DFT results

When scandium niobium antimonide (Sc2NbSb) (Ama2) is calculated with DFT (LDA), the density of states within about 0.2 eV of the Fermi energy is 1.107 states/eV per atom. When Mn4PAs3 (Pm) (+3.6% uniaxial strain along [001]) is calculated with DFT-HSE06, the density of states within about 0.2 eV of the Fermi energy is 0.389 states/eV per atom, the spin polarisation in the vicinity of the Fermi level is -16.07 % and the maximum local spin moment is 3.297 μB. When YZn3Al2 (P6/mmm) is calculated with DFT-PBEsol, the density of states within about 0.2 eV of the Fermi energy is 0.492 states/eV per atom, the modulus of rigidity (Hill average) is 46.07 GPa, the E_Hill is 116.5 GPa, the C11 is 140.3 GPa, the C12 is 49.46 GPa and the C13 is 49.27 GPa. We ran DFT-r2SCAN on the Ni-Cu compound NiCu (C2/m) and found that its density of states within about 0.2 eV of the Fermi energy is 0.842 states/eV per atom, its Fermi-surface average of vF is 2.890 10⁵ m/s, its spin polarisation in the vicinity of the Fermi level is -56.96 % and its maximum local spin moment is 0.404 μB. When strontium magnesium copper silicide (SrMgCu2Si2) (P-3m1) (in the SrMgPt2Si2 lattice) is calculated with r²SCAN+SOC, the density of states within about 0.2 eV of the Fermi energy is 0.408 states/eV per atom. We ran WC on titanium zirconium nitride (Ti4ZrN4) (I4/m) (in the Hf4ZrN4 lattice) and found that its density of states within about 0.2 eV of the Fermi energy is 0.567 states/eV per atom. When TiPtGa (P63/mmc) is calculated with DFT-r2SCAN, the density of states within about 0.2 eV of the Fermi energy is 0.565 states/eV per atom. We ran DFT-r2SCAN on Tl (thallium) (P63/mmc) and found that its density of states within about 0.2 eV of the Fermi energy is 0.412 states/eV per atom and its Fermi-surface average of vF is 11.34 10⁵ m/s.